Crystal, Space group, Case, Functional, Calculated electronic band gap [eV]
MgPtIn, "I4mm, no. 107", "(110) surface plane, 14.7 Å thick film", HSE06, 0.00
CFN, "Imm2, no. 44", under 3 GPa pressure, HSE06+D3, 7.41